Calculated properties

Q: What does PBEsol give for ZnCrO2 (zinc chromium oxide) (space group #65)?
A: The unit cell volume (8 atoms) is 83.41 Å³.

Q: What does r2SCAN give for Ba4AsS3 (space group #221)?
A: The unit cell volume (Z = 1) is 272.5 Å³.

Q: What does r2SCAN give for LuGe (space group P-62m)?
A: The unit cell volume is 280.1 Å³, the number of atoms in the cell is 12 and the volume per atom is 23.34 Å³.

Task: estimate the r2SCAN result for BaAu4Si2 (space group Cmmm).
Answer: unit cell volume 285.7 Å³ and number of formula units Z 2

Q: What does CHGNet 0.3.0 (machine-learned potential) give for spinel HgCr2S4?
A: The unit cell volume is 1104 Å³, the number of atoms in the cell is 56 and the volume per atom is 19.72 Å³.

Q: What does r2SCAN give for Tl2ZrCl4IBr (space group #8)?
A: The unit cell volume is 579.1 Å³ and the number of atoms in the cell is 18.

Task: estimate the vdW-DF3-opt2 result for Na2MnGe2Se6 (space group I4/mcm).
Answer: unit cell volume 1127 Å³ and number of atoms in the cell 44

Task: estimate the r²SCAN+D4 result for YNbSe2Br5 (space group #22).
Answer: unit cell volume 2277 Å³ and number of formula units Z 8